We ran PBEsol+DMFT on a (001)-oriented Ni5SnAs2 surface (Immm, no. 71) (t_film = 16.7 Å) and found that its electronic specific heat coefficient Cel/T is 12.536 mJ/(mol K²).

When IrMoO5 (Pmma, no. 51) is calculated with PBEsol+DMFT, the electronic specific heat coefficient Cel/T is 5.677 mJ/(mol K²).

We ran r2SCAN on ScMo2Mn9 (C2, no. 5) and found that its distance to the convex hull is 132 meV per atom, its E_coh is 3.60 eV/atom, its electronic density of states at the Fermi level N(EF) is 0.64 per eV per atom, its band value of the electronic specific heat coefficient is 18.1 mJ/(mol K²) and its ρ_calc is 6.89 g/cm3.

We ran r2SCAN on MoCo2Ir (Amm2) and found that its distance to the convex hull is 107 meV per atom, its E_coh is 5.61 eV/atom, its electronic density of states at the Fermi level N(EF) is 0.54 per eV per atom, its band value of the electronic specific heat coefficient is 5.08 mJ/(mol K²), its ρ_calc is 13.26 g/cm3 and its DFT+SOC formation energy is -0.066 eV/atom.

We ran r2SCAN, harmonic, at constant volume on V3B2 (P4/mbm, no. 127) and found that its CV(298 K) from r2SCAN harmonic phonons is 88.5 J/(mol K).

We ran r2SCAN on PrCd3P3 (P63/mmc, no. 194) and found that its 50 K vibrational entropy is 44.8 J/(mol K), its 100 K vibrational entropy is 107.1 J/(mol K), its 200 K vibrational entropy is 200.2 J/(mol K), its 298 K vibrational entropy is 263.2 J/(mol K), its 600 K vibrational entropy is 380.8 J/(mol K) and its 1000 K vibrational entropy is 469.7 J/(mol K).

We ran r2SCAN on TaPt5 (C2/m, no. 12) and found that its distance to the convex hull is 8 meV per atom, its E_coh is 6.63 eV/atom, its electronic density of states at the Fermi level N(EF) is 0.53 per eV per atom, its band value of the electronic specific heat coefficient is 7.56 mJ/(mol K²), its ρ_calc is 20.62 g/cm3 and its DFT+SOC formation energy is -0.546 eV/atom.

We ran r2SCAN+rVV10 on CsTl2TiBr8 (P2/m) and found that its distance to the convex hull is 52 meV per atom, its E_coh is 3.10 eV/atom, its electronic density of states at the Fermi level N(EF) is 0.04 per eV per atom, its band value of the electronic specific heat coefficient is 1.2 mJ/(mol K²), its ρ_calc is 5.33 g/cm3 and its DFT+SOC formation energy is -1.214 eV/atom.

We ran r2SCAN+rVV10 on Cs2AgCl3 (Pnma) and found that its Cv(50 K) is 85.2 J/(mol K), its Cv(100 K) is 123.6 J/(mol K), its Cv(200 K) is 142.2 J/(mol K), its Cv(298 K) is 145.8 J/(mol K), its Cv(600 K) is 148.8 J/(mol K) and its Cv(1000 K) is 149.4 J/(mol K).

When PdMn7 (Fm-3m, no. 225) ((001) in-plane biaxial strain of -3%) is calculated with PBEsol+DMFT, the electronic specific heat coefficient Cel/T is 64.680 mJ/(mol K²).

We ran r2SCAN on Ba2As2O5 (P21/c, no. 14) and found that its 50 K vibrational entropy is 31.5 J/(mol K), its 100 K vibrational entropy is 90.0 J/(mol K), its 200 K vibrational entropy is 184.5 J/(mol K), its 298 K vibrational entropy is 254.7 J/(mol K), its 600 K vibrational entropy is 396.0 J/(mol K) and its 1000 K vibrational entropy is 506.7 J/(mol K).

We ran r2SCAN on Sr2Pt6Ge3 (P-62m) and found that its distance to the convex hull is 84 meV per atom, its E_coh is 5.20 eV/atom, its electronic density of states at the Fermi level N(EF) is 0.40 per eV per atom, its band value of the electronic specific heat coefficient is 10.4 mJ/(mol K²), its ρ_calc is 12.25 g/cm3 and its DFT+SOC formation energy is -0.682 eV/atom.

When Mg14SnSb (P-6m2, no. 187) is calculated with r2SCAN, the distance to the convex hull is 74 meV per atom, the E_coh is 1.92 eV/atom, the electronic density of states at the Fermi level N(EF) is 0.38 per eV per atom, the band value of the electronic specific heat coefficient is 14.6 mJ/(mol K²), the ρ_calc is 2.67 g/cm3 and the DFT+SOC formation energy is -0.055 eV/atom.

When K2GeSe3 (P-1, no. 2) is calculated with r2SCAN+rVV10, the Cv(50 K) is 69.0 J/(mol K), the Cv(100 K) is 111.6 J/(mol K), the Cv(200 K) is 136.8 J/(mol K), the Cv(298 K) is 143.4 J/(mol K), the Cv(600 K) is 148.2 J/(mol K) and the Cv(1000 K) is 148.8 J/(mol K).

We ran r2SCAN on Ni7P4 (P-6m2, no. 187) and found that its distance to the convex hull is 95 meV per atom, its E_coh is 4.62 eV/atom, its electronic density of states at the Fermi level N(EF) is 0.66 per eV per atom, its band value of the electronic specific heat coefficient is 17.2 mJ/(mol K²) and its ρ_calc is 7.12 g/cm3.

We ran r2SCAN on RhSi4As4 (P1, no. 1) and found that its distance to the convex hull is 77 meV per atom, its E_coh is 4.17 eV/atom, its electronic density of states at the Fermi level N(EF) is 0.32 per eV per atom, its band value of the electronic specific heat coefficient is 6.84 mJ/(mol K²) and its ρ_calc is 4.95 g/cm3.